Computed values

crystal; space group; method; magnetic moment per formula unit [μB]
Fe2KF7; Immm; PBE; 0.00